PET-MAD-S 1.6 (machine-learned potential) predicts that SnGeSeS3 (space group P1) has a cell volume of 163.3 Å³ and a number of formula units Z of 1.

PET-OMAD-S (machine-learned potential) predicts that NaCl-type tin monosulfide has a cell volume (Z = 4) of 189.0 Å³.

r2SCAN gives AlHS₂ (space group No. 33) a cell volume (16 atoms) of 309.9 Å³.

PBE predicts that rock-salt europium telluride has a cell volume (Z = 4) of 279.5 Å³.

r2SCAN gives MgAl₂TiO₆ (space group No. 1) a cell volume (40 atoms) of 395.6 Å³.

PBEsol predicts that ZnSc₂GeN₄ (space group No. 6) has a cell volume (8 atoms) of 102.5 Å³.

SevenNet-0 (machine-learned potential) gives Ta2VMn (space group P4/mmm) a cell volume (4 atoms) of 59.49 Å³.

LDA gives CuGeO₂ (space group No. 129) a cell volume (8 atoms) of 100.1 Å³.